{"compound": "weissbergite (TlSbS2)", "space_group": "P-1", "method": "PET-MAD-S 1.6 (machine-learned potential)", "cell volume [Å³]": 447.7, "number of formula units Z": 4, "volume per atom [Å³]": 27.98}